Compound & Space group & Functional & Result \\
\hline
orthorhombic Ge1 Rh1 Ti1 & Pnma & DFT-r2SCAN & E_above_hull 13 meV atom⁻¹; crystal binding energy relative to isolated atoms 5.49 eV atom⁻¹; Fermi-level density of states 0.79 per eV per atom; bare linear specific-heat coefficient γ_b 5.58 mJ/(mol K²); density ρ 8.20 g/cc \\
monoclinic Ca1 Pt2 Si3 & C2/m & DFT-r2SCAN & E_above_hull 100 meV atom⁻¹; crystal binding energy relative to isolated atoms 5.32 eV atom⁻¹; Fermi-level density of states 0.21 per eV per atom; bare linear specific-heat coefficient γ_b 3.00 mJ/(mol K²); density ρ 8.48 g/cc; spin-orbit-corrected formation energy per atom -0.738 eV atom⁻¹ \\